Simulation summary

hafnium tetrafluoride (HfF4) (P42/m, #84)
functional: r2SCAN
vibrational entropy at 50 K: 6.0 J/(mol K)
vibrational entropy at 100 K: 25.0 J/(mol K)
vibrational entropy at 200 K: 70.0 J/(mol K)
vibrational entropy at 298 K: 107.5 J/(mol K)
vibrational entropy at 600 K: 185.5 J/(mol K)
vibrational entropy at 1000 K: 247.0 J/(mol K)
observed: HfF4 (monoclinic, C2/c): standard entropy 27 cal/(mol K) (298 K)

CaPd6Si4 (P-6m2)
functional: r2SCAN
energy above the convex hull: 0.0 meV/atom
cohesive energy: 4.87 eV per atom
density of states at the Fermi level: 0.28 per eV per atom
bare electronic specific heat coefficient γ: 7.3 mJ/(mol K²)
D_calc: 7.79 g/cm³

Ga4LaSr (P6/mmm, #191)
functional: r2SCAN
energy above the convex hull: 0.0 meV/atom
cohesive energy: 3.56 eV per atom
density of states at the Fermi level: 0.27 per eV per atom
bare electronic specific heat coefficient γ: 3.84 mJ/(mol K²)
D_calc: 5.64 g/cm³

Ga3Rh (P42/mnm, #136)
functional: r2SCAN
energy above the convex hull: 16 meV/atom
cohesive energy: 3.92 eV per atom
density of states at the Fermi level: 0.16 per eV per atom
bare electronic specific heat coefficient γ: 1.48 mJ/(mol K²)
D_calc: 7.50 g/cm³

Ru3TaSc2 (Cmmm, #65)
functional: r2SCAN
energy above the convex hull: 0.0 meV/atom
cohesive energy: 6.50 eV per atom
density of states at the Fermi level: 0.28 per eV per atom
bare electronic specific heat coefficient γ: 3.96 mJ/(mol K²)
D_calc: 9.89 g/cm³
formation energy with SOC: -0.688 eV per atom

B2 AlPd (Pm-3m, #221)
functional: PBEsol
isotropically averaged linear thermal expansion coefficient (TEC) at room temperature: 13.25 ×10⁻⁶ K⁻¹
heat-capacity-weighted average of the mode Grüneisen parameters at room temperature: 2.493
molar heat capacity at constant pressure and 300 K: 48.00 J/(mol K)
standard entropy at 298.15 K: 65.04 J/(mol K)

Ba2Ga3Al5 (Ibam)
functional: r2SCAN
energy above the convex hull: 6 meV/atom
cohesive energy: 3.45 eV per atom
density of states at the Fermi level: 0.23 per eV per atom
bare electronic specific heat coefficient γ: 5.5 mJ/(mol K²)
D_calc: 4.50 g/cm³

RhMgSrGe2 (I-4m2, #119)
functional: r2SCAN
energy above the convex hull: 115 meV/atom
cohesive energy: 3.91 eV per atom
density of states at the Fermi level: 0.65 per eV per atom
bare electronic specific heat coefficient γ: 7.65 mJ/(mol K²)
D_calc: 5.89 g/cm³

MnBi2 (Pnnm), on the lattice of MnSb2
functional: PBEsol+DMFT
electronic specific-heat coefficient γ: 57.12 mJ/(mol K²)

GaPt6La2B (I4mm, #107)
functional: r2SCAN
energy above the convex hull: 37 meV/atom
cohesive energy: 6.07 eV per atom
density of states at the Fermi level: 0.15 per eV per atom
bare electronic specific heat coefficient γ: 3.5 mJ/(mol K²)
D_calc: 13.9 g/cm³
formation energy with SOC: -0.932 eV per atom

silver hollandite (Mn4AgO8)
functional: r2SCAN
energy above the convex hull: 15 meV/atom
cohesive energy: 4.80 eV per atom
density of states at the Fermi level: 0.32 per eV per atom
bare electronic specific heat coefficient γ: 9.8 mJ/(mol K²)
D_calc: 5.67 g/cm³

PtIr2Mg3Gd2La (Amm2, #38)
functional: r2SCAN
energy above the convex hull: 0.0 meV/atom
cohesive energy: 4.88 eV per atom
density of states at the Fermi level: 0.54 per eV per atom
bare electronic specific heat coefficient γ: 11.34 mJ/(mol K²)
D_calc: 9.48 g/cm³
formation energy with SOC: -0.748 eV per atom